Simulation summary

According to r2SCAN, Sc6PdGa3 (P21/m) has a μ_0M_s of 0.093 T and a DOS spin polarization at EF of 7 %.
At the r2SCAN level, PdPt4 (Immm) shows a μ_0M_s of 0.21 T and a DOS spin polarization at EF of -17 %.
At the r2SCAN+U+rVV10 level, CsBiVCl6 (P312) shows a μ_0M_s of 0.12 T.
At the r2SCAN level, NiPd4Au (Pmmm) shows a μ_0M_s of 0.26 T and a DOS spin polarization at EF of -64 %.
According to r2SCAN+U, AgVP2O7 (P21/c) has a μ_0M_s of 0.18 T.
At the r2SCAN level, Rb2Ga(IO3)6 (R-3) shows a μ_0M_s of 0.023 T and a DOS spin polarization at EF of -29 %.
At the r2SCAN+U level, Ce4CBr4Cl (C2/m) shows a μ_0M_s of 0.025 T and a DOS spin polarization at EF of -21 %.
At the r2SCAN level, SrCr5Se8 (Cm) shows a μ_0M_s of 0.61 T and a DOS spin polarization at EF of 100 %.
At the r2SCAN level, Ta2Fe (I4/mmm) shows a μ_0M_s of 0.20 T and a DOS spin polarization at EF of 6 %.
According to r2SCAN+rVV10, K3GdBr6 (C2) has a μ_0M_s of 0.21 T.
At the r2SCAN level, V11Fe (Immm) shows a μ_0M_s of 0.17 T and a DOS spin polarization at EF of -3 %.
According to r2SCAN+U, LiV4OF11 (P1) has a μ_0M_s of 0.46 T.